{"compound": "Bi2NiO6", "space_group": "P4_2/mnm", "method": "Boltzmann equation in r2SCAN+U", "remark": "without scattering by spins", "lattice thermal conductivity anisotropy κ_max/κ_min at 300 K (r2SCAN+U, BTE)": 1.05, "lattice thermal conductivity along the least conductive direction at 300 K (r2SCAN+U) [W m⁻¹ K⁻¹]": 10.69, "directionally averaged κ_L at 300 K (BTE, r2SCAN+U) [W m⁻¹ K⁻¹]": 10.86}
{"compound": "CaVO2", "space_group": "R-3m", "method": "Boltzmann equation in r2SCAN+U", "remark": "without scattering by spins", "lattice thermal conductivity anisotropy κ_max/κ_min at 300 K (r2SCAN+U, BTE)": 1.23, "lattice thermal conductivity along the least conductive direction at 300 K (BTE, r2SCAN+U) [W m⁻¹ K⁻¹]": 26.99, "mean phonon thermal conductivity κ_ph at 300 K calculated using r2SCAN with a Hubbard U correction [W m⁻¹ K⁻¹]": 31.1}